## LiNbO3-type zinc metagermanate
a calculation of effective masses (r2SCAN on HSE06's structure, without spin-orbit coupling) results
hole effective mass in the lightest direction: 2.54 mₑ
effective hole mass mh* along the direction of largest mass: 4.39 mₑ
splitting between the top two valence bands at the VBM: 0.00 eV
closest approach in energy of the next band to the lowest conduction band in the vicinity of the CBM: 3.60 eV
minimum splitting between the top two valence bands near the VBM: 0.00 eV

## BaLa2MgO5 (space group Immm)
a calculation of effective masses (r2SCAN on HSE06's structure, without spin-orbit coupling) results
hole effective mass in the lightest direction: 2.78 mₑ
effective hole mass mh* along the direction of largest mass: 3.68 mₑ
splitting between the top two valence bands at the VBM: 0.46 eV
closest approach in energy of the next band to the lowest conduction band in the vicinity of the CBM: 1.83 eV
minimum splitting between the top two valence bands near the VBM: 0.17 eV
energy separation between the CBM and the opposite-spin conduction band edge: 0.00 eV

## YCuTe2 (space group P3m1)
a calculation of effective masses (r2SCAN on HSE06+D3's structure, without spin-orbit coupling) results
hole effective mass in the lightest direction: 0.26 mₑ
effective hole mass mh* along the direction of largest mass: 0.63 mₑ
splitting between the top two valence bands at the VBM: 0.02 eV
closest approach in energy of the next band to the lowest conduction band in the vicinity of the CBM: 1.76 eV
minimum splitting between the top two valence bands near the VBM: 0.00 eV
average effective mass of the heavier carrier (r2SCAN): 0.52 mₑ

## Rb4CdSbCl3 (space group Pmn2_1)
a calculation of effective masses (r2SCAN on HSE06's structure, without spin-orbit coupling) results
hole effective mass in the lightest direction: 0.11 mₑ
splitting between the top two valence bands at the VBM: 0.89 eV
closest approach in energy of the next band to the lowest conduction band in the vicinity of the CBM: 0.26 eV
minimum splitting between the top two valence bands near the VBM: 0.80 eV
energy separation between the CBM and the opposite-spin conduction band edge: 0.00 eV
magnitude of the exchange splitting of the valence band edge: 0.00 eV

## double perovskite Ba2YSbO6 (space group Fm-3m)
a calculation of effective masses (r2SCAN on HSE06's structure, without spin-orbit coupling) results
hole effective mass in the lightest direction: 2.18 mₑ
effective hole mass mh* along the direction of largest mass: 2.18 mₑ
splitting between the top two valence bands at the VBM: 0.00 eV
closest approach in energy of the next band to the lowest conduction band in the vicinity of the CBM: 0.38 eV
minimum splitting between the top two valence bands near the VBM: 0.00 eV

## M'-yttrium tantalate
a calculation of effective masses (r2SCAN on HSE06's structure, without spin-orbit coupling) results
hole effective mass in the lightest direction: 1.41 mₑ
effective hole mass mh* along the direction of largest mass: 5.62 mₑ
splitting between the top two valence bands at the VBM: 0.14 eV
closest approach in energy of the next band to the lowest conduction band in the vicinity of the CBM: 0.12 eV
minimum splitting between the top two valence bands near the VBM: 0.08 eV
energy separation between the CBM and the opposite-spin conduction band edge: 0.00 eV

## Pb2HfTiO6 (space group I4mm)
a calculation of effective masses (r2SCAN on HSE06's structure, without spin-orbit coupling) results
hole effective mass in the lightest direction: 0.47 mₑ
effective hole mass mh* along the direction of largest mass: 1.10 mₑ
splitting between the top two valence bands at the VBM: 0.60 eV
closest approach in energy of the next band to the lowest conduction band in the vicinity of the CBM: 0.14 eV
minimum splitting between the top two valence bands near the VBM: 0.48 eV

## SrCaS4 (space group I422)
a calculation of effective masses (r2SCAN on HSE06+D3's structure, without spin-orbit coupling) results
hole effective mass in the lightest direction: 0.36 mₑ
effective hole mass mh* along the direction of largest mass: 2.01 mₑ
splitting between the top two valence bands at the VBM: 1.35 eV
closest approach in energy of the next band to the lowest conduction band in the vicinity of the CBM: 0.50 eV
minimum splitting between the top two valence bands near the VBM: 1.23 eV

## HfNCl (space group R-3m)
r2SCAN+D4 results
hole effective mass in the lightest direction: 0.94 mₑ
effective hole mass mh* along the direction of largest mass: 1.65 mₑ
splitting between the top two valence bands at the VBM: 1.55 eV
average in-plane mh*: 1.65 mₑ

## WTeO6 (space group P21/c)
a calculation of effective masses (r2SCAN on HSE06's structure, without spin-orbit coupling) results
hole effective mass in the lightest direction: 2.27 mₑ
effective hole mass mh* along the direction of largest mass: 3.06 mₑ
splitting between the top two valence bands at the VBM: 0.01 eV
closest approach in energy of the next band to the lowest conduction band in the vicinity of the CBM: 0.00 eV
minimum splitting between the top two valence bands near the VBM: 0.00 eV

## Na2Ca3AuSb3 (space group Imm2)
a calculation of effective masses (r2SCAN on HSE06's structure, without spin-orbit coupling) results
hole effective mass in the lightest direction: 0.50 mₑ
effective hole mass mh* along the direction of largest mass: 7.85 mₑ
splitting between the top two valence bands at the VBM: 0.12 eV
closest approach in energy of the next band to the lowest conduction band in the vicinity of the CBM: 0.44 eV
minimum splitting between the top two valence bands near the VBM: 0.03 eV
average effective mass of the heavier carrier (r2SCAN): 1.23 mₑ

## bismuth sulfobromide (BiSBr) (space group Pnma)
a calculation of effective masses (r2SCAN on HSE06+D3's structure, without spin-orbit coupling) results
hole effective mass in the lightest direction: 0.67 mₑ
effective hole mass mh* along the direction of largest mass: 1.89 mₑ
splitting between the top two valence bands at the VBM: 0.37 eV
closest approach in energy of the next band to the lowest conduction band in the vicinity of the CBM: 0.00 eV
minimum splitting between the top two valence bands near the VBM: 0.03 eV

## YGeTe3 (space group R-3)
r2SCAN+D4 results
hole effective mass in the lightest direction: 0.56 mₑ
effective hole mass mh* along the direction of largest mass: 1.27 mₑ
splitting between the top two valence bands at the VBM: 0.00 eV
complexity factor Nv*K* for electrons: 9.6

## RbBiO2 (space group C2/c)
a calculation of effective masses (r2SCAN on HSE06's structure, without spin-orbit coupling) results
hole effective mass in the lightest direction: 0.95 mₑ
effective hole mass mh* along the direction of largest mass: 7.80 mₑ
splitting between the top two valence bands at the VBM: 0.89 eV
closest approach in energy of the next band to the lowest conduction band in the vicinity of the CBM: 1.14 eV
minimum splitting between the top two valence bands near the VBM: 0.69 eV

## Tl3PS4 (space group I-43m)
a calculation of effective masses (r2SCAN on HSE06's structure, without spin-orbit coupling) results
hole effective mass in the lightest direction: 1.98 mₑ
effective hole mass mh* along the direction of largest mass: 1.98 mₑ
splitting between the top two valence bands at the VBM: 0.08 eV
closest approach in energy of the next band to the lowest conduction band in the vicinity of the CBM: 0.00 eV
minimum splitting between the top two valence bands near the VBM: 0.00 eV
energy separation between the CBM and the opposite-spin conduction band edge: 0.00 eV